Computed values

Sc3ZnC2 [P63/mmc] / r2SCAN / CIELAB lightness 77 / CIE a* -3 / CIELAB b* 6 / C* value in CIELAB color space 7
Zr<sub>2</sub>N<sub>2</sub>O [I4/mmm, no. 139] / r²SCAN+D3(BJ)-ATM / ε(0) 13.9
CaAgF<sub>3</sub> [Pnma, no. 62] / r2SCAN / B/G ratio 3.43 / speed of longitudinal sound waves 4.61 km s⁻¹ / shear-wave speed c<sub>s</sub> 2.11 km s⁻¹ / average acoustic velocity 2.38 km s⁻¹ / Debye temperature (Θ<sub>D</sub>) 287 K / κ<sub>min</sub> 0.81 W/(m·K)
Ba2SrTeO6 [R-3], O vacancy / r²SCAN with HSE06 band edges (remark: further charges may be stable) / ZPL position for electron capture by a center of charge +2 2.74 eV / Franck–Condon shift for electron capture at charge +2 2.04 eV / mean phonon energy ħω for electron capture at q = +2 43 meV / lower-bound Huang-Rhys factor for capture of an electron by the defect with charge +2 47.4 / classical barrier for nonradiative electron capture in the +2 charge state 0.06 eV
Sr<sub>2</sub>CaAsN [P4/mmm, no. 123] / r²SCAN+rVV10 / stiffness matrix element C<sub>11</sub> 133 GPa / stiffness matrix element C<sub>12</sub> 14.9 GPa / stiffness matrix element C<sub>13</sub> 22.4 GPa / stiffness matrix element C<sub>33</sub> 137 GPa / stiffness matrix element C<sub>44</sub> 45.7 GPa / stiffness matrix element C<sub>66</sub> 35.5 GPa
Li2CdGeS4 [Pmn21] / r²SCAN+D3 / theoretical band gap 2.90 eV; vs experiment: optical gap = 3.15 eV (powder, direct, diffuse reflectance)
C<sub>4</sub>H<sub>14</sub>N<sub>2</sub>O<sub>10</sub>Te<sub>2</sub>V<sub>2</sub> [P-1, no. 2] / r²SCAN+U+rVV10 shifted to the HSE06 gap / refractive index at 589 nm at 44° to the c axis 1.88 / RI at 589 nm (vibration direction 12° from a) 1.99 / refractive index at 589 nm in a direction 46° from the b axis 2.07
TlTaF<sub>8</sub> [Amm2, no. 38] / r2SCAN / median optical transition energy 10.15 eV
Nb<sub>6</sub>Co<sub>16</sub>Ge<sub>7</sub> [Fm-3m, no. 225], (111) face / r2SCAN / surface energy per unit area 2.28 J m⁻²
Ce<sub>3</sub>Pd<sub>3</sub>Bi<sub>4</sub> [I-43d, no. 220] / PBE (remark: in its own antiferromagnetic order) / net magnetization 0.00 μB per atom
C<sub>13</sub>H<sub>15</sub>BrF<sub>4</sub>N<sub>2</sub> [Cc, no. 9] / r²SCAN+rVV10 / volume per atom 9.1 Å3/atom
Ba<sub>6</sub>Sb<sub>2</sub>N [Cmce, no. 64] / r²SCAN+rVV10 / D<sub>calc</sub> 4.91 g cm⁻³
KFeO<sub>2</sub> [Pna2<sub>1</sub>, no. 33] / r²SCAN+U / rigidity modulus 22 GPa / tensile modulus 58 GPa
InGa2AlSb4 [P-42m] / HSE06 (remark: without LO-TO splitting) / highest Γ-point phonon frequency 313 1/cm
SrTb<sub>2</sub>Se<sub>4</sub> [Pnma, no. 62] / r²SCAN+rVV10 / stiffness matrix element C<sub>11</sub> 73.4 GPa / stiffness matrix element C<sub>12</sub> 32.7 GPa / stiffness matrix element C<sub>13</sub> 34.2 GPa / stiffness matrix element C<sub>22</sub> 112 GPa / stiffness matrix element C<sub>23</sub> 41.2 GPa / stiffness matrix element C<sub>33</sub> 106 GPa
Zr7N8 [P-1] / r2SCAN (remark: metallic, and in good metals electrons carry most of the heat) / B/G ratio 1.53 / speed of longitudinal sound waves 8.17 km s⁻¹ / shear-wave speed c<sub>s</sub> 4.83 km s⁻¹ / average acoustic velocity 5.35 km s⁻¹ / Debye temperature (Θ<sub>D</sub>) 683 K / κ<sub>min</sub> 1.8 W/(m·K)